{"compound": "potassium metaarsenate", "space_group": "P2₁2₁2₁", "method": "r2SCAN", "elastic constant (C44) [GPa]": 6.2, "elastic constant (C55) [GPa]": 10.3, "elastic constant (C66) [GPa]": 19.5}
{"compound": "NaBrO2·3H2O", "space_group": "P-1", "method": "r2SCAN+rVV10", "elastic constant (C24) [GPa]": -4.1, "elastic constant (C25) [GPa]": 3.9, "elastic constant (C26) [GPa]": 2.0, "elastic constant (C34) [GPa]": 0.0, "elastic constant (C35) [GPa]": 6.8, "elastic constant (C36) [GPa]": 5.3}
{"compound": "dinickel nitride", "space_group": "P4/mmm", "method": "r2SCAN", "elastic constant (C11) [GPa]": 339, "elastic constant (C12) [GPa]": 186, "elastic constant (C13) [GPa]": 157, "elastic constant (C33) [GPa]": 604, "elastic constant (C44) [GPa]": 52.8, "elastic constant (C66) [GPa]": 106}
{"compound": "C₂₄H₁₆Cu₂FeI₄N₈", "space_group": "P-1", "method": "r2SCAN+rVV10", "elastic constant (C45) [GPa]": -0.3, "elastic constant (C46) [GPa]": -3.1, "elastic constant (C56) [GPa]": 0.0}
{"compound": "Y₆AsP₅", "space_group": "C2/m", "method": "r2SCAN", "elastic constant (C44) [GPa]": 74.8, "elastic constant (C55) [GPa]": 74.5, "elastic constant (C66) [GPa]": 62.4, "elastic constant (C15) [GPa]": -17.1, "elastic constant (C25) [GPa]": 17.1, "elastic constant (C35) [GPa]": 0.0}
{"compound": "Sr₃Pt₇Au₂", "space_group": "R-3m", "method": "r2SCAN", "elastic constant (C11) [GPa]": 214, "elastic constant (C12) [GPa]": 104, "elastic constant (C13) [GPa]": 91.6, "elastic constant (C33) [GPa]": 241, "elastic constant (C44) [GPa]": 43.1, "elastic constant (C14) [GPa]": 6.5}
{"compound": "Dy₃NiGaS₇", "space_group": "P6₃", "method": "r2SCAN", "elastic constant (C11) [GPa]": 118, "elastic constant (C12) [GPa]": 37.2, "elastic constant (C13) [GPa]": 48.6, "elastic constant (C33) [GPa]": 116, "elastic constant (C44) [GPa]": 41.1}
{"compound": "CaRh₄Sn₆", "space_group": "I-42m", "method": "r2SCAN", "elastic constant (C11) [GPa]": 206, "elastic constant (C12) [GPa]": 58.1, "elastic constant (C13) [GPa]": 71.4, "elastic constant (C33) [GPa]": 219, "elastic constant (C44) [GPa]": 61.9, "elastic constant (C66) [GPa]": 37.6}
{"compound": "ScPdSi", "space_group": "Pnma", "method": "r2SCAN", "elastic constant (C11) [GPa]": 215, "elastic constant (C12) [GPa]": 73.1, "elastic constant (C13) [GPa]": 86.3, "elastic constant (C22) [GPa]": 175, "elastic constant (C23) [GPa]": 154, "elastic constant (C33) [GPa]": 224}
{"compound": "vanadium pentoxide", "space_group": "Cc", "method": "r2SCAN", "elastic constant (C11) [GPa]": 160, "elastic constant (C12) [GPa]": 39.5, "elastic constant (C13) [GPa]": 38.2, "elastic constant (C22) [GPa]": 45.7, "elastic constant (C23) [GPa]": 1.5, "elastic constant (C33) [GPa]": 53.3}
{"compound": "NiCuSi", "space_group": "P6₃/mmc", "method": "r2SCAN", "elastic constant (C11) [GPa]": 306, "elastic constant (C12) [GPa]": 194, "elastic constant (C13) [GPa]": 106, "elastic constant (C33) [GPa]": 324, "elastic constant (C44) [GPa]": 43.7}
{"compound": "CoRu5Al6", "space_group": "Immm", "method": "r2SCAN", "elastic constant (C44) [GPa]": 133, "elastic constant (C55) [GPa]": 90.1, "elastic constant (C66) [GPa]": 131}
{"compound": "Ni₄Cu", "space_group": "I4/m", "method": "r2SCAN", "elastic constant (C11) [GPa]": 309, "elastic constant (C12) [GPa]": 145, "elastic constant (C13) [GPa]": 169, "elastic constant (C33) [GPa]": 281, "elastic constant (C44) [GPa]": 132, "elastic constant (C66) [GPa]": 107}
{"compound": "CsThS2F", "space_group": "P21/m", "method": "r2SCAN+rVV10", "elastic constant (C11) [GPa]": 32.6, "elastic constant (C12) [GPa]": 19.7, "elastic constant (C13) [GPa]": 19.8, "elastic constant (C22) [GPa]": 84.5, "elastic constant (C23) [GPa]": 21.4, "elastic constant (C33) [GPa]": 34.1}
{"compound": "Sc₂O₂Se", "space_group": "I4/mmm", "method": "r2SCAN", "elastic constant (C11) [GPa]": 249, "elastic constant (C12) [GPa]": 61.6, "elastic constant (C13) [GPa]": 40.2, "elastic constant (C33) [GPa]": 189, "elastic constant (C44) [GPa]": 3.0, "elastic constant (C66) [GPa]": 84.4}
{"compound": "Pd₇P₃", "space_group": "R-3", "method": "r2SCAN", "elastic constant (C11) [GPa]": 216, "elastic constant (C12) [GPa]": 157, "elastic constant (C13) [GPa]": 127, "elastic constant (C33) [GPa]": 215, "elastic constant (C44) [GPa]": 24.1, "elastic constant (C14) [GPa]": 8.3}